Ti7Rh (Immm) was studied in r2SCAN meta-GGA, where its plasma frequency equals 2.77 eV, its rms Fermi velocity equals 2.16 ×10⁵ m/s, its resistivity times mean free path equals 15.2 ×10⁻¹⁶ Ω m², its lowest plasma frequency equals 2.04 eV, its highest plasma frequency equals 3.53 eV and its resistivity times mean free path along best axis equals 9.87 ×10⁻¹⁶ Ω m².
orthorhombic intermetallic Ca₂Zn₃Ga₅ (Ibam) was studied in r2SCAN meta-GGA, where its plasma frequency equals 4.91 eV, its rms Fermi velocity equals 7.76 ×10⁵ m/s, its resistivity times mean free path equals 17.0 ×10⁻¹⁶ Ω m², its lowest plasma frequency equals 4.51 eV, its highest plasma frequency equals 5.29 eV and its resistivity times mean free path along best axis equals 15.9 ×10⁻¹⁶ Ω m².
Within r2SCAN meta-GGA, orthorhombic intermetallic Ba₂Pt₃Zn (Pmm2) is found to have a plasma frequency of 3.30 eV, a rms Fermi velocity of 5.13 ×10⁵ m/s, a resistivity times mean free path of 26.5 ×10⁻¹⁶ Ω m², a lowest plasma frequency of 2.58 eV, a highest plasma frequency of 4.00 eV and a resistivity times mean free path along best axis of 18.3 ×10⁻¹⁶ Ω m².
Within r2SCAN meta-GGA, Mg3Rh2Pt (P-3m1) is found to have a plasma frequency of 5.96 eV, a rms Fermi velocity of 7.45 ×10⁵ m/s, a resistivity times mean free path of 10.9 ×10⁻¹⁶ Ω m², a lowest plasma frequency of 5.63 eV, a highest plasma frequency of 6.12 eV and a resistivity times mean free path along best axis of 10.4 ×10⁻¹⁶ Ω m².
K3FeTe2O9 (P-3m1) was studied in r2SCAN+U, where its plasma frequency equals 0.64 eV, its rms Fermi velocity equals 2.48 ×10⁵ m/s, its resistivity times mean free path equals 446 ×10⁻¹⁶ Ω m², its lowest plasma frequency equals 0.61 eV, its highest plasma frequency equals 0.66 eV and its resistivity times mean free path along best axis equals 437 ×10⁻¹⁶ Ω m².
Within r2SCAN meta-GGA, Mg3Si2 (P4/mbm) is found to have a plasma frequency of 5.50 eV, a rms Fermi velocity of 9.78 ×10⁵ m/s, a resistivity times mean free path of 16.3 ×10⁻¹⁶ Ω m², a lowest plasma frequency of 4.37 eV, a highest plasma frequency of 7.24 eV and a resistivity times mean free path along best axis of 9.77 ×10⁻¹⁶ Ω m².
SrCu4Zn9 (I4/mcm) was studied in r2SCAN meta-GGA, where its plasma frequency equals 4.51 eV, its rms Fermi velocity equals 5.60 ×10⁵ m/s, its resistivity times mean free path equals 14.7 ×10⁻¹⁶ Ω m², its lowest plasma frequency equals 4.47 eV, its highest plasma frequency equals 4.53 eV and its resistivity times mean free path along best axis equals 14.2 ×10⁻¹⁶ Ω m².
Within r2SCAN meta-GGA, BaMg3 (Cmcm) is found to have a plasma frequency of 3.36 eV, a rms Fermi velocity of 4.70 ×10⁵ m/s, a resistivity times mean free path of 21.7 ×10⁻¹⁶ Ω m², a lowest plasma frequency of 3.08 eV, a highest plasma frequency of 3.69 eV and a resistivity times mean free path along best axis of 18.6 ×10⁻¹⁶ Ω m².
orthorhombic intermetallic Ca₂GaBi₂ (Cmc2₁) was studied in r2SCAN+rVV10, where its plasma frequency equals 2.97 eV, its rms Fermi velocity equals 8.51 ×10⁵ m/s, its resistivity times mean free path equals 51.1 ×10⁻¹⁶ Ω m², its lowest plasma frequency equals 0.50 eV, its highest plasma frequency equals 5.08 eV and its resistivity times mean free path along best axis equals 17.8 ×10⁻¹⁶ Ω m².
monoclinic intermetallic Co₂Ni₃Rh (C2/m) was studied in r2SCAN meta-GGA, where its plasma frequency equals 5.39 eV, its rms Fermi velocity equals 3.64 ×10⁵ m/s, its resistivity times mean free path equals 8.36 ×10⁻¹⁶ Ω m², its lowest plasma frequency equals 4.85 eV, its highest plasma frequency equals 6.29 eV and its resistivity times mean free path along best axis equals 5.44 ×10⁻¹⁶ Ω m².
hexagonal intermetallic Zr₃Co₂PtAl₃ (P6̄2m) was studied in r2SCAN meta-GGA, where its plasma frequency equals 2.70 eV, its rms Fermi velocity equals 3.12 ×10⁵ m/s, its resistivity times mean free path equals 21.8 ×10⁻¹⁶ Ω m², its lowest plasma frequency equals 1.80 eV, its highest plasma frequency equals 3.93 eV and its resistivity times mean free path along best axis equals 11.0 ×10⁻¹⁶ Ω m².
tetragonal intermetallic Sc₅PtIn₄ (P4/mmm) was studied in r2SCAN meta-GGA, where its plasma frequency equals 3.98 eV, its rms Fermi velocity equals 4.65 ×10⁵ m/s, its resistivity times mean free path equals 16.0 ×10⁻¹⁶ Ω m², its lowest plasma frequency equals 3.54 eV, its highest plasma frequency equals 4.18 eV and its resistivity times mean free path along best axis equals 14.7 ×10⁻¹⁶ Ω m².